Computed values

Within r²SCAN, Ba2OI2 (space group Ibam) is found to have a crystal density of 4.95 g cm⁻³ and an energy of cohesion of 4.37 eV atom⁻¹. Within r2SCAN+U, Al3VO6 (space group R32) is found to have a crystal density of 4.24 g cm⁻³. Within r²SCAN, Gd2ReO5 (space group I4/m) is found to have a crystal density of 8.89 g cm⁻³ and an energy of cohesion of 6.74 eV atom⁻¹. Within optB86b-vdW, Zr2AgIn (space group I4/mmm) is found to have a crystal density of 8.20 g cm⁻³, a formation energy with respect to competing phases of 36 meV atom⁻¹ and a D(EF) of 1.08 per eV per atom. Within GGA-PBE, LaTa2O6 (space group P4/mmm) is found to have a crystal density of 7.76 g cm⁻³, a formation energy with respect to competing phases of 33 meV atom⁻¹, an energy of cohesion of 7.38 eV atom⁻¹ and a D(EF) of 0.37 per eV per atom. Within r2SCAN+rVV10, indium(II) telluride (InTe) (space group P3m1) is found to have a crystal density of 5.80 g cm⁻³, an energy of cohesion of 2.89 eV atom⁻¹ and a D(EF) of 0.05 per eV per atom. In experiments on InTe (I4/mcm), the density is 6.29 g/cm³ (298 K). BaBiO2I (space group Cmcm) was studied in r²SCAN, where its crystal density equals 6.56 g cm⁻³, its formation energy with respect to competing phases equals -75 meV atom⁻¹ and its energy of cohesion equals 4.27 eV atom⁻¹. titania(B) was studied in r2SCAN+rVV10, where its crystal density equals 3.74 g cm⁻³, its formation energy with respect to competing phases equals 13 meV atom⁻¹ and its energy of cohesion equals 6.90 eV atom⁻¹. Measurements on it find a density of 3.73 g/cm³ (TiO2(B), monoclinic). Measurements on TiO2 (phase not stated) find a cohesive energy of 435 kcal/mol.